monoclinic nickel ultraphosphate [#14]
functional: HSE06
maximum magnitude of the atomic-sphere moment μ(Ni): 1.76 μB

orthorhombic Co6HfTaTiSi6 [#42], under 15 GPa pressure
functional: PET-OMat-S (machine-learned potential)
volume: 12 Å³ per atom

tetragonal W2Al5 [#127], (100) surface plane, 18.2-Å-thick slab
functional: vdW-DF-cx
work function Φ: 4.3 eV

CrSI [Pmmn]
functional: r2SCAN+rVV10 shifted to the HSE06 gap
calculated absorption onset energy minus bandgap: 0.20 eV
E_onset (direct absorption, α = 10/μm): 1.77 eV
coefficient of direct absorption for 589 nm light: 10 per μm
ideal PCE at 0.5 μm absorber thickness (direct transitions only): 26.0 %

orthorhombic PbLa3VO8 [#63], absolute temperature 600 K
functional: r2SCAN
κ_lat: 1.4 W/(m K)
lattice contribution to thermal conductivity in the isotopically pure limit: 1.4 W/(m K)
polycrystalline lattice thermal conductivity (100 nm grain size): 1.3 W/(m K)
thermal diffusivity due to phonons: 0.58 mm²/s
CV: 2.43 MJ/(m³ K)
heat-capacity-weighted anharmonic linewidth-to-frequency ratio in percent: 6.1

Ba2PbBiO6 [C2/m]
functional: r2SCAN
calculated band gap Eg: 0.0 eV

CaAu2Si2, (100)-oriented slab, thickness ≈ 11 Å, Cu substituted for the outermost Au
functional: PBEsol
mean NN distance: 2.545 Å
thickness d from the bottommost to the topmost atom: 8.748 Å
minimum distance d_min from a substitution site to any atom in the rest of the slab: 2.407 Å

zincblende zinc polonide, neutral Po-site vacancy (V_Po), supercell size: 32 atoms
functional: HSE06
calculated maximum bandgap in the neighbourhood of the Fermi energy: 1.024 eV
calculated highest occupied to lowest unoccupied eigenvalue gap: 1.024 eV

rhombohedral RaGeF6 [#148]
functional: r2SCAN
electron effective mass for density of states calculations: 0.53 m_0
effective density of states in the conduction band at 300 K: 9.7e+18 cm⁻³
energy difference between the first and second conduction bands: 3.81 eV
effective mass (holes): 8.1 m_0
mh* (DOS): 8.3 m_0
hole effective density of states (Nv) at 300 K: 6e+20 cm⁻³

monoclinic gallium(III) sulfide [#9], under biaxial strain of -1.2% in the (001) plane
functional: SCAN+rVV10
remark: doubtful: the cell isn't fully relaxed
calculated minimum direct band gap: 2.296 eV
measured: unstrained Ga2S3 (Cc): band gap 3.2 eV

monoclinic GeAsSe [#12], 2D sheet, 2 monolayers
functional: HSE06+D3
cleaving energy: 0.3 J m-2

F-43m ZnTe(100) on F-43m InAs(100), fit 3
functional: r2SCAN+rVV10 with HSE06 band edges
valence band offset Ev(film) − Ev(substrate): 0.14 eV

hexagonal GdCd3 [#194]
functional: r2SCAN
electronic DOS at the Fermi energy: 0.45 per eV per atom

rhombohedral Ca4Zn3 [#166]
functional: r2SCAN
CIE L*: 82
CIELAB a*: 3
CIELAB b*: 12
chroma (C*ab): 12

MgSn5Te6 [C2/m]
functional: r2SCAN+rVV10
elastic stiffness constant C11: 82.2 GPa
elastic stiffness constant C12: 22.0 GPa
elastic stiffness constant C13: 34.0 GPa
elastic stiffness constant C22: 83.7 GPa
elastic stiffness constant C23: 36.5 GPa
elastic stiffness constant C33: 69.5 GPa

tetragonal Y2Pd3AgSn4 [#115]
functional: r2SCAN
main component Vzz of the EFG tensor at Y: 3.70 ×10²¹ V/m²
EFG asymmetry (Y): 0.07
main component Vzz of the EFG tensor at Ag: -0.25 ×10²¹ V/m²
EFG asymmetry (Ag): 0.00

Pd9AgBi2 [P4/mmm]
functional: r2SCAN
main component Vzz of the EFG tensor at Ag: 0.58 ×10²¹ V/m²
EFG asymmetry (Ag): 0.00
main component Vzz of the EFG tensor at Bi: -3.44 ×10²¹ V/m²
EFG asymmetry (Bi): 0.00
Bi quadrupolar coupling constant CQ (absolute value): 35.1 MHz
highest ν_NQR(Bi): 5.85 MHz

monoclinic MgZnBiSbN4 [#7], under biaxial strain of +1% in the (001) plane
functional: r2SCAN
volume: 15 Å³ per atom

Y5Ir2O12 [C2/m]
functional: r2SCAN
Curie–Weiss θ: 77 K

orthorhombic FeNi4Cu [#47]
functional: r2SCAN
main component Vzz of the EFG tensor at Fe: -2.19 ×10²¹ V/m²
EFG asymmetry (Fe): 0.69
main component Vzz of the EFG tensor at Cu: 0.63 ×10²¹ V/m²
EFG asymmetry (Cu): 0.14
Cu quadrupolar coupling constant CQ (absolute value): 3.37 MHz
highest ν_NQR(Cu): 1.69 MHz

orthorhombic tellurium dioxide [#26], valence-band holes
functional: HSE06 + spin-orbit coupling
900 K Seebeck coefficient when doped to 1e+18 carriers per cubic centimeter: 729 uV/K
900 K Seebeck coefficient when doped to 1e+19 carriers per cubic centimeter: 531 uV/K
900 K Seebeck coefficient when doped to 1e+20 carriers per cubic centimeter: 334 uV/K
900 K Seebeck coefficient when doped to 1e+21 carriers per cubic centimeter: 150 uV/K

CuV3(PO4)6 [R3]
functional: r2SCAN
per-atom electron population of the occupied O(2p) states: 4.9
centre of gravity of the occupied O 2p states with respect to the top of the valence band: -3.06 eV

Pnma LaFeO3(100) on Pnma CaSnO3(100)
functional: r2SCAN+rVV10
interfacial work of separation: 3.01 J m-2
shortest interatomic distance across the interface: 2.01 Å
interface dipole barrier: -0.187 eV

Sr2Ir3PtGa4 [P-4m2]
functional: r2SCAN
bare intraband plasma frequency ħω_p: 3.85 eV
lowest bare plasma energy over all polarisations: 3.06 eV
energy of the lowest plasmon mode: 13.48 eV
quasi-static Q_LSPR (−ε1/ε2) at 633 nm: 0.19
solar absorptance of an opaque sample: 39 %
visible light transmittance of a 10 nm film: 24 %